Computed values

Compound; Space group; System; Functional; Remark; Result
orthorhombic La2Ni3In5; Cmc21; -; DFT-r2SCAN; -; "plasma frequency ω_p 2.68 eV; v_F,rms 3.06 ×10⁵ m/s; ρλ 22.6 ×10⁻¹⁶ Ω m²; ħω_p,min 1.88 eV; Drude plasma energy (maximum over directions) 3.78 eV; figure of merit ρλ along the optimal transport axis 12.0 ×10⁻¹⁶ Ω m²"
ZrTi3Cu2; P4mm; (001) surface, ending in Zr over Ti; DFT-r2SCAN; -; vacuum work function 4.00 eV
orthorhombic LiEuSb; Pnma; -; r2SCAN+rVV10; -; "logarithmic derivative of the magnetic moment with respect to volume -0.01; bulk modulus under hydrostatic loading 38.5 GPa"
cubic HfVF6; Fm-3m; keeping the HfNbF6 lattice; MACE-MPA-0 (machine-learned potential); -; lowest optical-branch frequency at the BZ center (negative for an imaginary mode) 93.35 1/cm
tetragonal Hf2Pd3Cu; P4mm; -; DFT-r2SCAN; metallic, and in good metals electrons carry most of the heat; "electronic thermal conductivity LσT at room temperature (Wiedemann–Franz) 72 W/(m·K); B/G 2.58; P-wave velocity V_P 4.52 km/s; transverse speed of sound 2.28 km/s; mean sound velocity v_m 2.56 km/s; T_Debye 300 K; minimum lattice thermal conductivity 0.78 W/(m·K)"
cubic zinc sulfide (110) covered by tetragonal digallium pentatelluride (121); -; -; r2SCAN+rVV10; -; "work of separation W_sep 0.439 J/m²; shortest film–substrate distance 2.34 Å; interface dipole (ID) -0.140 eV"
orthorhombic Zr6MnAu; Cmmm; -; WC; -; average DOS within approximately ±0.4 eV of the Fermi level 1.083 states/eV per atom
GdIr3Pt2; Cmmm; -; DFT-r2SCAN; -; net magnetization 1.15 Bohr magnetons per atom